First-principles data

compound	space group	theory	result
Zr₅FeZn₄	P4/mmm	DFT-r2SCAN	cell volume V (Z = 1) 180.2 Å³
Ti₄CrPt₃	P4/mmm	PET-OMat-S (machine-learned potential)	conventional cell volume (8 atoms) 121.7 Å³
IrAuGe₂	Pmn2₁	PET-OMAD-S (machine-learned potential)	unit cell volume 131.8 Å³; number of atoms in the cell 8
In₂AlGaS₂Se₂	Pm	SCAN+rVV10	cell volume V 203.9 Å³; number of atoms in the cell 8
FeCoSb₆	C2/m	DFT-r2SCAN	cell volume V (32 atoms) 757.8 Å³
Ga3AlAs4	P-4m2	DFT (LDA)	unit cell volume 178.7 Å³; number of formula units Z 1; volume per atom 22.34 Å³
B-Ta2O5	C2/c	PET-OMAD-S (machine-learned potential)	cell volume V 335.0 Å³; number of atoms in the cell 28
Ru₂GeSi	Pmn2₁	MACE-MPA-0 (machine-learned potential)	unit cell volume 115.2 Å³; number of formula units Z 2
IrCuH8	I-4	r²SCAN+D4	unit cell volume 147.2 Å³; number of atoms in the cell 20; volume per atom 7.360 Å³
IrIn3	Cmcm	DFT-r2SCAN	conventional cell volume 334.4 Å³; number of formula units Z 4
Tl₁₁CuPa₄F₃₂	Pm	PBE0	conventional cell volume 960.0 Å³; number of atoms in the cell 48; volume per atom 20.00 Å³
CoNi₂Cl₅Br	Cm	vdW-DF2	volume of the unit cell 416.8 Å³; number of atoms in the cell 18